Crystal	Theory	Remark	Result
Ge1−xSnx (x = 0.03125)–Si1−xSnx (x = 0.09375) heterointerface, strained to Si0.5Ge0.5 (001)	HSE06 with spin–orbit coupling	-	electron barrier from the first layer into the second -0.436 eV; hole barrier from the first layer into the second 0.720 eV; theoretical first layer's gap 0.555 eV; theoretical second layer's gap 0.839 eV
Zn0.875Mg0.125S0.25Te0.75–Zn0.6875Mg0.3125S0.5Te0.5 heterointerface, strained to InP (001)	HSE06 with spin–orbit coupling	-	electron barrier from the first layer into the second 0.047 eV; hole barrier from the first layer into the second 0.403 eV; theoretical first layer's gap 1.919 eV; theoretical second layer's gap 2.369 eV
InAs0.75P0.25/InAs0.3125P0.6875 on In0.75Al0.25As(001)	HSE06 with spin–orbit coupling	-	electron barrier from the first layer into the second 0.201 eV; hole barrier from the first layer into the second 0.204 eV; theoretical first layer's gap 0.555 eV; theoretical second layer's gap 0.960 eV
Al0.0625Ga0.9375As0.3125P0.6875–Al0.375Ga0.625As0.75P0.25 heterointerface, strained to In0.125Ga0.875P (110)	HSE06 with spin–orbit coupling	-	electron barrier from the first layer into the second -0.248 eV; hole barrier from the first layer into the second -0.155 eV; theoretical first layer's gap 2.05 eV; theoretical second layer's gap 1.64 eV
InxAl1−xP (x = 0.4375)–In0.1875Al0.1875Ga0.625As heterointerface, strained to AlP0.5625Sb0.4375 (001)	HSE06 with spin–orbit coupling	-	electron barrier from the first layer into the second -0.143 eV; hole barrier from the first layer into the second -0.599 eV; theoretical first layer's gap 1.95 eV; theoretical second layer's gap 1.21 eV
CdS–ZnSe1−xTex (x = 0.5) heterointerface, strained to ZnSe0.5Te0.5 (001)	HSE06 with spin–orbit coupling	-	electron barrier from the first layer into the second 0.945 eV; hole barrier from the first layer into the second -1.15 eV; theoretical first layer's gap 2.11 eV; theoretical second layer's gap 1.90 eV
Hg0.5Zn0.125Mg0.375S0.375Se0.5Te0.125–Zn0.125Cd0.5625Mg0.3125S0.5Se0.5 heterointerface, strained to InP (001)	HSE06 with spin–orbit coupling	-	electron barrier from the first layer into the second 0.594 eV; hole barrier from the first layer into the second 0.662 eV; theoretical first layer's gap 1.099 eV; theoretical second layer's gap 2.354 eV
InxGa1−xAs (x = 0.875)–Al0.375Ga0.625As0.0625Sb0.9375 heterointerface, strained to InP (001)	HSE06 with spin–orbit coupling	-	electron barrier from the first layer into the second 1.09 eV; hole barrier from the first layer into the second -0.552 eV; theoretical first layer's gap 0.369 eV; theoretical second layer's gap 0.907 eV
In0.25Ga0.75As0.1875Sb0.8125–In0.125Al0.875As0.375Sb0.625 heterointerface, strained to GaSb (110)	HSE06 with spin–orbit coupling	-	electron barrier from the first layer into the second 0.631 eV; hole barrier from the first layer into the second 0.493 eV; theoretical first layer's gap 0.343 eV; theoretical second layer's gap 1.467 eV
PbZrO3–PbHfO3 heterointerface, strained to Ca0.5Pb0.5HfO3 (001)	a dielectric-dependent hybrid with spin–orbit coupling	this method failed a lab check: barrier for electrons	electron barrier from the first layer into the second 0.0660 eV
AlAs0.625P0.375/Zn0.4375Cd0.5625S on Ge(110)	HSE06 with spin–orbit coupling	this method failed a lab check: barrier for electrons	electron barrier from the first layer into the second -0.495 eV
AlAs/In0.5Al0.5P on GaAs(001)	HSE06 with spin–orbit coupling	-	electron barrier from the first layer into the second 0.010 eV; hole barrier from the first layer into the second 0.218 eV; theoretical first layer's gap 1.971 eV; theoretical second layer's gap 2.199 eV
AlAs/In0.6875Al0.3125P on In0.6875Ga0.3125P(001)	HSE06 with spin–orbit coupling	-	electron barrier from the first layer into the second 0.111 eV; hole barrier from the first layer into the second 0.119 eV; theoretical first layer's gap 1.874 eV; theoretical second layer's gap 2.104 eV
In0.4375Ga0.5625As0.5Sb0.5–In0.1875Al0.8125As0.125Sb0.875 heterointerface, strained to InAs (001)	HSE06 with spin–orbit coupling	-	electron barrier from the first layer into the second 0.937 eV; hole barrier from the first layer into the second 0.102 eV; theoretical first layer's gap 0.334 eV; theoretical second layer's gap 1.37 eV
β-Ga2O3–β-(AlxGa1−x)2O3 (x = 0.125) heterointerface, strained to β-Ga2O3 (001)	a dielectric-dependent hybrid with spin–orbit coupling	-	electron barrier from the first layer into the second 0.177 eV; theoretical first layer's gap 5.041 eV; theoretical second layer's gap 5.231 eV
Si1−xGex (x = 0.65625)–Si1−xGex (x = 0.40625) heterointerface, strained to Si0.625Ge0.375 (001)	HSE06 with spin–orbit coupling	-	electron barrier from the first layer into the second -0.126 eV; hole barrier from the first layer into the second 0.259 eV; theoretical first layer's gap 0.851 eV; theoretical second layer's gap 0.984 eV
In0.75Al0.125Ga0.125As0.3125P0.6875–InxAl1−xAs (x = 0.75) heterointerface, strained to In0.625Al0.375As (001)	HSE06 with spin–orbit coupling	-	electron barrier from the first layer into the second -0.143 eV; hole barrier from the first layer into the second -0.184 eV; theoretical first layer's gap 1.19 eV; theoretical second layer's gap 0.866 eV